DFT results

With PBE+U, we obtain for intermetallic Gd6Ni13Cd4 (Im-3m) (remark: another spin order may be lower) a net magnetic moment of 42.87 μB per formula unit.
Calculations on Fe5Ni6Ge (iron nickel germanide) (Immm) with r2SCAN meta-GGA yield a magnetic moment of 18.04 μB per formula unit.
With DFT (PBEsol), we obtain for B3Dy3Na2O10 (P1) (remark: 4f moments left out) a magnetic moment of 0.00 μB per formula unit.
Calculations on HgBeTe2 (mercury beryllium telluride) (I-42d) with HSE06+D3 yield a total spin moment of 0.00 μB per formula unit.
With r2SCAN meta-GGA, we obtain for Sr2AuSi3 (strontium gold silicide) (Fddd) a magnetic moment of 0.00 μB/formula unit.
Calculations on Ni5PdGaTe2 (nickel palladium gallium telluride) (I4mm) with r2SCAN meta-GGA (remark: the magnetic order is undecided) yield a total spin moment of 0.10 μB per formula unit.
Calculations on Cu2TiSnO6 (copper titanium tin oxide) (Pmm2) with HSE06+D3(BJ) (remark: not the ground state) yield a magnetic moment of 2.0 μB per formula unit.
With r²SCAN+U, we obtain for Li2Ni2F9 (P1) a net moment per formula unit of 3.00 μB.
Calculations on Fe5Co6Si (Immm) with r2SCAN meta-GGA yield a M_tot of 25.35 μB per formula unit.
Calculations on Au2Ba2CoO2Se2 (I4/mmm) with rVV10 (remark: another spin order may be lower) yield a M_tot of 2.24 μB per formula unit.
With revPBE, we obtain for Fe4SbP (P4mm) a total spin moment of 0.01 μB per formula unit.
With r²SCAN+rVV10, we obtain for HgIn4Te3 (P-3m1) a total spin moment per formula unit of 0.00 μB.
Calculations on double perovskite Ca2FeWO6 (P21/c) with r²SCAN+U yield a M_tot of 0.00 μB per formula unit.
Calculations on intermetallic MnAgAl2 (P4/mmm) with PW91 (remark: other calculations of this phase find no net moment) yield a total magnetization per formula unit of 2.01 μB.
With HSE06 hybrid DFT, we obtain for PbFCl-type gadolinium oxide chloride (remark: other calculations of this phase find no net moment) a net moment per formula unit of 7.00 μB.
Calculations on K2CuAlAs2 (potassium copper aluminum arsenide) (Ibam) with r²SCAN+rVV10 yield a magnetic moment per formula unit of 0.00 μB.
With r²SCAN+rVV10, we obtain for tungsten sulfide selenide (P-6) a total magnetic moment of 0.00 μB/formula unit.
Calculations on intermetallic HfFe2 (Fd-3m) with WC yield a net moment per formula unit of 2.95 μB.
With r²SCAN+rVV10, we obtain for Cu2CoBr4 (I-42m) (remark: other calculations of this phase find no net moment) a magnetic moment per formula unit of 3.00 μB.
With r2SCAN meta-GGA, we obtain for MnCoP (manganese cobalt phosphide) (Pnma) a total spin moment per formula unit of 3.10 μB.
Calculations on Ge2Se5 (C2/c) with r²SCAN+rVV10 yield a total magnetic moment per formula unit of 0.00 μB.
Calculations on TiIn3O6 (titanium indium oxide) (R3) with RPBE+U (remark: another spin order may be lower) yield a total magnetic moment per formula unit of 0.54 μB.
Calculations on intermetallic Ti6AlSn (P-6m2) with r²SCAN+rVV10 yield a total spin moment of 0.00 μB/formula unit.
Calculations on FeGa2HfIr2Ni2 (P-4m2) with DFT (PBEsol) (remark: another spin order may be lower) yield a total spin moment of 2.39 μB/formula unit.